Calculated properties

PET-OMat-S (machine-learned potential) predicts that Au1 In1 Ni2 in Pm-3m has a volume of the conventional unit cell (Z = 4) of 236.8 Å³. PET-MAD-S 1.6 (machine-learned potential) gives Pd8Se7S in P1 a unit-cell volume of 313.1 Å³ and a number of atoms in the cell of 16. r²SCAN predicts that Nb1 S4 in P4/mcc has a unit cell volume (10 atoms) of 188.8 Å³ and a volume per atom of 18.88 Å³. PBEsol predicts that alpha-PbO2 in Pbcn has a cell volume of 164.1 Å³ and a number of atoms in the cell of 12.